DFT results

Calculations on Si2CN4 (Aea2) (+1.2% uniaxial strain along [100]) with PBEsol (remark: without LO-TO splitting) yield an ω_max(Γ) of 2307 cm-1. With PBEsol, we obtain for Zr3Mo2Ga3B (P6_3/mcm) a calculated electronic band gap of 0.00 eV. Calculations on Ag2Cu2AsO6 (C2/m) with r²SCAN yield a K_0 of 87 GPa. With r²SCAN, we obtain for Fe2CoPt (P4/mmm) a shear modulus G of 85.0 GPa, a Young's modulus E of 224 GPa, a Poisson's ratio of 0.32, a crystallographic density D_x of 12 g/cm3, a bulk modulus B of 206 GPa and a universal anisotropy of 1.6. Calculations on Y2Ni9In (Cmmm) with r²SCAN + spin-orbit coupling yield a magnetocrystalline anisotropy constant of 0.084 MJ/m³, a magnetic anisotropy energy (MAE) of 0.030 meV per magnetic atom and a magnetic polarization J (spin only) of 0.13 T. Calculations on MgCo2B6 (Immm) with r²SCAN yield an ε_2^inter(3 eV) of 6.0 and an ε_2^inter(5 eV) of 10. Calculations on Sr3BiN (P63/mmc) with r²SCAN+rVV10 yield a vibrational free energy at 50 K of 28 meV per atom, a vibrational free energy at 100 K of 22 meV per atom, a vibrational free energy at 200 K of -3 meV per atom, a vibrational free energy at 298 K of -39 meV per atom, a vibrational free energy at 600 K of -191 meV per atom and a vibrational free energy at 1000 K of -451 meV per atom. With r²SCAN, we obtain for RbCuTiSe2S (Cmcm) an average Bader volume per Rb atom of 26.2 Å3, an average Bader volume per Cu atom of 12.6 Å3, an average Bader volume per Ti atom of 9.8 Å3, an average Bader volume per Se atom of 31.9 Å3 and an average Bader volume per S atom of 24.2 Å3. Calculations on Rh2BiSb (P-6m2) with r²SCAN yield a DOS at E_F of 0.52 per eV per atom. Calculations on LiH4AsCO3 (P2_1/c) with SCAN+rVV10 (remark: doubtful: it includes the strain energy of another functional's geometry) yield a formation enthalpy of -1.04 eV atom⁻¹. Calculations on Gd2Mg3Ni2 (Cmmm) with r²SCAN yield a single-crystal elastic constant C44 of 29.0 GPa, a single-crystal elastic constant C55 of 36.9 GPa and a single-crystal elastic constant C66 of 42.2 GPa. Calculations on TaNb4Mo (Cmmm) (uniaxially strained by -1% along [100]) with r²SCAN yield a N(E) within ~0.2 eV of E_F of 1.165 states/eV per atom, a strain energy of 0.979 meV per atom and a uniaxial stress (tension positive) of -1.787 GPa. Calculations on Cs2CuF6 (I4/mmm) with r²SCAN yield an electron occupation of the 5p subshell per cesium atom of 6.0, an occupied Cs 5p band center relative to the valence band maximum of -4.62 eV, an electron occupation of the 3d subshell per copper atom of 8.6, an occupied Cu 3d band center relative to the valence band maximum of -4.33 eV, an electron occupation of the 2p subshell per fluorine atom of 5.6 and an occupied F 2p band center relative to the valence band maximum of -2.03 eV. Calculations on Zr8Mo (I4/mmm) with r²SCAN yield a N(E) within ~0.2 eV of E_F of 1.522 states/eV per atom. Calculations on Pm-3m CsBr(110) on F-43m SiC(110) with r²SCAN+rVV10 yield a work of separation (WoS) of 0.65 J/m^2, a shortest nearest-neighbor distance across the interface of 2.56 Å and an interfacial dipole energy of -2.74 eV. Calculations on InP3O9 (Cc) with r²SCAN (remark: signs depend on the cell's orientation) yield a r23 of 0.92 pm/V, a r42 of 0.50 pm/V, a r21 of 0.37 pm/V, a r33 of -0.32 pm/V, a r11 of 0.26 pm/V and a r51 of -0.22 pm/V. Calculations on Sr2Pt3Sn (R-3m) with r²SCAN yield an average Bader volume per Sr atom of 17.4 Å3, an average Bader volume per Pt atom of 24.4 Å3 and an average Bader volume per Sn atom of 20.6 Å3. Calculations on a free-standing 2D crystal of Hf3Pt2Se10 (C2/m) (thickness 1 layer) with HSE06+D3 yield a cleavage energy of 0.25 J/m^2. Calculations on Fe74B16Si10 glass with r²SCAN (remark: a learned potential made the glass) yield a mass density ρ_m of 7.05 g/cm3. Calculations on the Cu2SiS3(110) surface (Cmc2_1) (CuSiS2-terminated, with Cu2S2 beneath, from the bulk band edges) with r²SCAN yield a conduction band minimum below the vacuum level of 3.75 eV. Calculations on Sc2RuSn2 (C2/m) with r²SCAN yield an electron occupation of the 5p subshell per tin atom of 3.0 and an E_F-referenced center of mass of the occupied Sn 5p partial DOS of -2.81 eV. Calculations on SrGa2Se4 (Cccm) with r²SCAN+rVV10 yield a hole effective mass along [010] of 0.51 m_0, a hole eff. mass (a direction) of 1.1 m_0 and a hole effective mass along [001] of 1.1 m_0. With r²SCAN, we obtain for SrCoIn5 (P4/mmm) a Sr 4d contribution to N(E_F) in states per eV per Sr atom of 0.31, a Co 3d contribution to N(E_F) in states per eV per Co atom of 0.85, an In 5s contribution to N(E_F) in states per eV per In atom of 0.042 and an In 5p contribution to N(E_F) in states per eV per In atom of 0.22. With r²SCAN, we obtain for Ba3In2Ge4 (C2/m) an electron occupation of the 4s subshell per germanium atom of 1.5, an E_F-referenced center of mass of the occupied Ge 4s partial DOS of -8.51 eV, an electron occupation of the 4p subshell per germanium atom of 3.2 and an E_F-referenced center of mass of the occupied Ge 4p partial DOS of -2.62 eV. Calculations on CoCu2Al3 (P-3m1) with MACE-MPA-0 (machine-learned potential) yield a cell volume per atom of 12.5 Å^3/atom. With r²SCAN, we obtain for AmO2 (Fm-3m) a shear modulus G of 70.1 GPa, a Young's modulus E of 187 GPa, a Poisson's ratio of 0.34, a crystallographic density D_x of 11.7 g/cm3, a bulk modulus B of 192 GPa and a universal anisotropy of 0.97. In experiments on AmO2 (Fm-3m), the density is 11.68 g/cm³ and the bulk modulus is 205 GPa. With r²SCAN+rVV10, we obtain for Y6Bi3Sb2Te (C2/m) an ε_2^inter(0.5 eV) of 0.58, an ε_2^inter(0.75 eV) of 0.70, an ε_2^inter(1 eV) of 3.2, an ε_2^inter(1.25 eV) of 7.4, an ε_2^inter(1.5 eV) of 8.7 and an ε_2^inter(2 eV) of 11. With MS2, we obtain for zincblende MgS a formation enthalpy of -1.58 eV atom⁻¹. Experimentally, MgS (rock-salt, Fm-3m) has a formation enthalpy of -351 kJ/mol, or -1.82 eV/atom (298 K). With r²SCAN, we obtain for Li6Ir2O7 (P-1) an electron occupation of the 5d subshell per iridium atom of 6.7, an occupied Ir 5d band center relative to the valence band maximum of -4.08 eV, an electron occupation of the 2p subshell per oxygen atom of 5.1 and an occupied O 2p band center relative to the valence band maximum of -4.23 eV. With r²SCAN, we obtain for KV3O8 (P21/m) an average second-order on-site IFC of K atoms of 25 N/m, an average second-order on-site IFC of V atoms of 623 N/m and an average second-order on-site IFC of O atoms of 260 N/m. With r²SCAN+U, we obtain for BaYZn3CoO7 (Cmc2_1) an energy above the ground-state hull of 14 meV per atom and a crystallographic density D_x of 5.50 g/cm3. With PBEsol, we obtain for Rb5AuI4 (I4/mmm) ((001) biaxial strain, ε = +1%) a lowest zone-centre optic mode frequency (negative when imaginary) of 13.07 cm-1, a one-third of the trace of the high-frequency dielectric tensor of 2.989, an orientationally averaged refractive index in the long-wavelength limit of 1.729 and a signed birefringence (n_ε − n_ω) of 0.000.